First-principles data

formula; symmetry; method; R(450 nm) [%]; R(550 nm) [%]; R(633 nm) [%]; R(650 nm) [%]
Ag1 Li1; I4_1/amd; r²SCAN; 81; 83; 82; 82